First-principles data

formula  symmetry  theory  result
Pb₉TiO₁₁  P4  r2SCAN+rVV10  volume of the conventional unit cell 380.5 Å³; number of formula units Z 1; volume per atom 18.12 Å³
PtPd₂Cu  P4/mmm  r2SCAN  volume of the conventional unit cell (4 atoms) 56.89 Å³
Ag₃Cu  P6₃/mmc  r2SCAN  volume of the conventional unit cell 127.5 Å³; number of atoms in the cell 8
Pb₂SSe  R3̄m  SevenNet-0 (machine-learned potential)  volume of the conventional unit cell (hexagonal axes) 342.8 Å³; number of formula units Z 3
Gd2Mo2C3  C2/m  PBE  volume of the conventional unit cell 212.2 Å³; number of formula units Z 2; volume per atom 15.16 Å³
InGa₃As₃Sb  Amm2  PBEsol  volume of the conventional unit cell (16 atoms) 407.8 Å³
SiGe  Pm  PET-OMAD-S (machine-learned potential)  volume of the conventional unit cell 339.6 Å³; number of formula units Z 8
Ca2ScN3  Immm  optB86b-vdW  volume of the conventional unit cell (12 atoms) 163.5 Å³
TcRhAl2  Fm-3m  r2SCAN  volume of the conventional unit cell (16 atoms) 216.6 Å³
MgScCuPt  P4mm  rSCAN  volume of the conventional unit cell (4 atoms) 66.50 Å³; volume per atom 16.63 Å³
Y₂AsBi  P4/nmm  PBEsol  volume of the conventional unit cell (8 atoms) 244.8 Å³
CsZnTlCl₄  I4mm  PET-MAD-S 1.6 (machine-learned potential)  volume of the conventional unit cell (14 atoms) 418.7 Å³
La₄IrIn₃  P4/mmm  r2SCAN  volume of the conventional unit cell 230.3 Å³; number of formula units Z 1; volume per atom 28.79 Å³
MgTa₂S₄  Imm2  SevenNet-0 (machine-learned potential)  volume of the conventional unit cell 258.7 Å³; number of atoms in the cell 14
Ca5Ag2Al  I4/mcm  r2SCAN  volume of the conventional unit cell 955.2 Å³; number of formula units Z 4; volume per atom 29.85 Å³
Ti₃Ag₂N₂  R3̄m  r2SCAN  volume of the conventional unit cell (hexagonal axes) 273.2 Å³; number of formula units Z 3
Ca₄Cu₂S₅O  C2/m  MACE-MPA-0 (machine-learned potential)  volume of the conventional unit cell (24 atoms) 474.6 Å³
Ge2C  P3m1  MACE-MPA-0 (machine-learned potential)  volume of the conventional unit cell (Z = 4) 182.6 Å³
LiMn2AgN  P4/mmm  r2SCAN  volume of the conventional unit cell (5 atoms) 65.15 Å³; volume per atom 13.03 Å³
Sc₃InO₆  R3̄  r2SCAN  volume of the conventional unit cell (hexagonal axes, Z = 6) 736.6 Å³
Ta₂S₅  C2/m  PET-MAD-S 1.6 (machine-learned potential)  volume of the conventional unit cell (14 atoms) 420.9 Å³
LaCuGa2  Cmcm  r2SCAN+rVV10  volume of the conventional unit cell (Z = 4) 321.1 Å³
In₅N₂PAs₂  Imm2  PET-MAD-S 1.6 (machine-learned potential)  volume of the conventional unit cell 438.5 Å³; number of atoms in the cell 20
antiperovskite La₃AlC  -  PBEsol  volume of the conventional unit cell (5 atoms) 135.2 Å³
HgS  P3121  PBE  volume of the conventional unit cell (6 atoms) 126.2 Å³
TiBeB  Cmcm  PBE  volume of the conventional unit cell (Z = 4) 133.7 Å³; volume per atom 11.14 Å³
HgMg₂S₃  Cm  r2SCAN+D4  volume of the conventional unit cell 282.2 Å³; number of formula units Z 2
In2CrGeO8  Amm2  PBE  volume of the conventional unit cell (24 atoms) 334.6 Å³
Sb₄AlP₄As  I4̄m2  HSE06  volume of the conventional unit cell (20 atoms) 531.0 Å³
AlGa₃P₄  P3m1  LDA  volume of the conventional unit cell 160.5 Å³; number of formula units Z 1
ZrTiS4  R-3m  PBEsol  volume of the conventional unit cell (hexagonal axes) 308.2 Å³; number of formula units Z 3; volume per atom 17.12 Å³
W₂N  P4₂/mnm  MACE-MPA-0 (machine-learned potential)  volume of the conventional unit cell (Z = 2) 75.72 Å³